formula; space group; method; direction-averaged coefficient of linear thermal expansion (CLTE) at room temperature [×10⁻⁶ K⁻¹]; average linear CTE (300–1000 K) [×10⁻⁶ K⁻¹]; fully quasi-harmonic thermal expansion coefficient at room temperature [×10⁻⁶ K⁻¹]; mean Gruneisen coefficient γ(300 K); thermal pressure coefficient γV at room temperature [MPa/K]; zero-point volume expansion [% of volume]
PbZrO3; Pbam; r²SCAN; 6.4; 7.2; 6.8; 0.95; 2.3; 0.41
Ba3V2O3S4; P63, #173; r²SCAN; 14.8; 15.5; 16.0; 1.34; 2.1; 0.57